Simulation summary

r²SCAN run on Cu₂MnGeTe₂S₂ (No. 42) finished: electron mass (along b) = 0.29 m_e, electron mass (along c) = 0.70 m_e, electron mass (along a) = 1.2 m_e
r²SCAN with HSE06 band edges run on PtSn₂ deposited on 4H-SiC(0001̄) (remark: this method failed its lab check) finished: electron barrier = 1.30 eV, hole barrier = 1.83 eV
r²SCAN run on TiVB₂C (No. 166), copper dissolved at low concentration finished: heat of solution of Cu = 1.93 eV, heat of solution of Cu at saturation = 1.93 eV, change of volume by one atom of Cu = 8.6 Å³, excess of the heat at saturation over that from the element = 0.00 eV
r²SCAN run on Li₆TeO₆ (No. 148) finished: theoretical least direct gap = 4.09 eV, theoretical band gap with spin-orbit coupling = 3.90 eV
PBEsol run on InGa3As4 (Pmm2), +1% biaxial strain in the (010) plane, other dimensions held finished: lowest optical phonon at the zone centre (negative if imaginary) = 54.88 cm⁻¹
r²SCAN run on GdAuAs₂ (No. 62) finished: theoretical band gap with spin-orbit coupling = 0.00 eV
r²SCAN run on Mo₂Rh₂Pt₅(100) (No. 12), t_film = 4.1 Å finished: surface energy = 2.36 J/m2
r²SCAN+SOC run on PbUO₄ (No. 57) finished: undoped Seebeck coefficient (a, 900 K) = 819 μV/K, undoped Seebeck coefficient (b, 900 K) = 788 μV/K, undoped Seebeck coefficient (c, 900 K) = 684 μV/K
HSE06 run on HfZrO4 (Pc), Sc on Hf's site next to W on Hf's site, an ordered alloy (remark: some electrons of Sc_Hf–W_Hf(-4) may be the host's own) finished: net spin moment (charge -4) = 1 μB
HSE06 run on BaSc₄Al₅ (No. 123), Ga incorporated on the Al sublattice (Ga_Al) (site 3 of 3), sublattice concentration 1/20 finished: density of states within about 0.4 eV of the Fermi level = 0.439 states/eV per atom
r²SCAN run on Nb4Zn2C (Fd-3m) finished: density = 8.17 g/cm³, energy above competing phases = 74 meV/atom, cohesive energy = 5.47 eV/atom, states at Fermi level = 0.55 per eV per atom
r²SCAN run on Mo₃Cr (No. 223) finished: largest atomic moment = 1.44 μB, magnetisation = 0.00 T, size of the spin polarisation at Fermi level = 0.00 %, lead of parallel spins over the best other order = -16.6 meV per magnetic atom
HSE06 run on Cs2LiMn(CN)6 (Fm-3m) finished: theoretical least direct gap = 2.55 eV
r²SCAN run on Ca₃Tl₄ (No. 148) finished: formation energy = -0.45 eV/atom
optB88-vdW run on ScAgSn (P-6m2), on the lattice of ScAgGa finished: density of states within about 0.2 eV of the Fermi level = 0.556 states/eV per atom, mean Fermi velocity = 4.656 10⁵ m/s
r²SCAN shifted to the HSE06 gap run on MgHfO3 (R3c) finished: refractive index at 589 nm (across c) = 1.95, refractive index at 589 nm (along c) = 1.91
rSCAN run on CdSe (No. 194), initial space group C2/m finished: theoretical smallest direct gap = 0.924 eV [measured: CdSe (hexagonal, P63mc): band gap 1.75 eV]
r²SCAN+rVV10 run on SrYAgSe₃ (No. 11) finished: theoretical least direct gap = 1.26 eV
r²SCAN+rVV10 with HSE06 band edges run on PdBi₂/1L molybdenum ditelluride junction (remark: this method failed a lab check: a barrier's change between two contacts, against spectra) finished: electron barrier = 0.362 eV, hole barrier = 1.01 eV
PBEsol run on IrBiS (No. 29) finished: transverse speed of sound in a polycrystal = 2.541 km/s, elastic Debye temperature = 313.6 K
r²SCAN run on NaAg2 (Fd-3m) finished: bulk modulus = 54 GPa
r²SCAN run on P2Te2O9 (Cc) finished: shear modulus = 41.6 GPa, Young's modulus = 101 GPa, Poisson ratio = 0.22, density = 4.46 g/cm³, hydrostatic bulk modulus = 56.4 GPa, universal anisotropy index = 0.51
HSE06 run on Rb2CN2 (C2/m) finished: theoretical band gap = 4.17 eV
DD-RSH-CAM with spin-orbit coupling run on ZnBeGe₂N₄ (No. 82) finished: theoretical excess of the least direct gap over the band gap by DD-RSH-CAM = 0.00 eV
r²SCAN run on Sr₃Cu₄Au₂ (No. 12) finished: states at Fermi level with spin-orbit coupling = 0.36 per eV per atom
PET-OMat-S (machine-learned potential) run on Pd₁₂Sn₃Bi (No. 123), neutral antisite Sn on the Pd sublattice (Sn_Pd) (site 4 of 5), 32-atom supercell, referenced to the pure elements finished: formation energy = 0.78 eV
r²SCAN run on LaMgPd (No. 189) finished: formation energy = -0.66 eV/atom
r²SCAN run on CsRbTl₂F₄ (No. 10) finished: mean Bader basin volume (Cs) = 33.3 Å³, mean Bader basin volume (Rb) = 26.1 Å³, mean Bader basin volume (Tl) = 29.7 Å³, mean Bader basin volume (F) = 16.5 Å³
r²SCAN shifted to the HSE06 gap run on wurtsalt ZnZrN2 (P3m1) finished: refractive index at long wavelengths = 2.67, electronic permittivity = 7.12, refractive index at 589 nm = 2.82, birefringence at long wavelengths = 0.186, birefringence at 589 nm = 0.219, Abbe number = 15
PBEsol+U run on Sr2InIrO6 (C2/m) finished: static dielectric constant = 21.7
HSE06+SOC run on SrCaZnP₂ (No. 36), n-type carriers finished: highest power factor over relaxation time (300 K) = 7.3 ×10¹⁰ W/(m K² s), highest power factor over relaxation time (600 K) = 14 ×10¹⁰ W/(m K² s), highest power factor over relaxation time (900 K) = 20 ×10¹⁰ W/(m K² s)
r²SCAN run on YPtAs (No. 194) finished: highest mode slope = 3.2 cm-1/GPa, highest mode Gruneisen parameter = 1.68, least Gruneisen parameter of modes from 50 cm-1 = 1.4, bulk modulus = 114 GPa